Computed values

crystal  space group  case  method  remark  result
La<sub>2</sub>ScHfP<sub>4</sub>  P2/m  -  DFT-r2SCAN  -  400–700 nm absorption cross section per volume of a sphere in water in the small-particle limit 11 μm²/μm³; 700–1350 nm absorption cross section per volume of a sphere in water in the small-particle limit 6.7 μm²/μm³
Ba5Er2Al2ZrO13  P63/mmc  (10-10) surface, ending in Al2O (out of Ba3Er2Al2O3) over half a plane of O, Ba3Er2O2 (out of Ba3Er2Al2O3) and 4 O, from the bulk band edges  DFT-HSE06  4f levels left out  surface electron affinity χ 1.20 eV